Task: estimate the HSE06 result for interstitial H in BiMg2O2(PO4) (Pnma).
Answer: transition level above valence band (+1/-1) 3.84 eV and transition level below conduction band (+1/-1) 1.24 eV

Q: What does DD-RSH-CAM give for interstitial Al in HfSiO4 (I41/amd)?
A: The transition level above valence band (+3/+1) is 6.04 eV and the transition level below conduction band (+3/+1) is 2.87 eV.